Crystal, Symmetry, Theory, Volume of the unit cell [Å³], Number of formula units Z, Volume per atom [Å³]
hexagonal BaPtCu, P-6m2, BLYP, 80.73, 1, 26.91